## P42/nmc ZrO2(001) on I41/a CaWO4(001)
r²SCAN+rVV10 with HSE06 band edges results
valence band step from CaWO4 to ZrO2: 0.02 eV
conduction band step from CaWO4 to ZrO2: 0.13 eV